Computed values

ClGdSe (Pmmn) / r²SCAN+rVV10 / VBM-referenced center of mass of the occupied Cl 3p partial DOS -2.93 eV